When C49 Si2Zr is calculated with SevenNet-0 (machine-learned potential), the conventional cell volume is 202.8 Å³ and the number of atoms in the cell is 12.

When rhombohedral ordered In0.5Ga0.5P0.25Sb0.75 (space group R-3m) is calculated with SevenNet-0 (machine-learned potential), the conventional cell volume (hexagonal axes) is 590.3 Å³ and the number of atoms in the cell is 24.